crystal, theory, cell volume V (16 atoms) [Å³]
full-Heusler AlFeCo2, PBEsol, 179.6